Calculated properties

1. cubic Ag3Pt in Pm-3m, cubic: AM05 volume of the conventional unit cell 64.34 Å³, number of atoms in the cell 4
2. tetragonal PtRuSc2 in P4/mmm, tetragonal: PET-OMAD-S (machine-learned potential) volume of the conventional unit cell 65.82 Å³, number of formula units Z 1
3. monoclinic Ca2CoO6W in P21/c, monoclinic: r²SCAN+U volume of the conventional unit cell (20 atoms) 233.0 Å³, volume per atom 11.65 Å³
4. triclinic Ga2InN5Sc2 in P-1, triclinic: SevenNet-l3i5+D3(BJ) (machine-learned potential) volume of the conventional unit cell 219.9 Å³, number of formula units Z 2
5. Ge3Sn3Si2 in Cm: GFN1-xTB (tight binding) volume of the conventional unit cell 445.1 Å³, number of formula units Z 2, volume per atom 27.82 Å³
6. USi2 in I41/amd: r²SCAN+D3 volume of the conventional unit cell (Z = 4) 220.3 Å³, volume per atom 18.36 Å³
7. InS in R3m: BEEF-vdW volume of the conventional unit cell (hexagonal axes, Z = 6) 349.8 Å³
8. tetragonal ErGe2Ni2 in I4/mmm, tetragonal: DFT-r2SCAN volume of the conventional unit cell (10 atoms) 156.4 Å³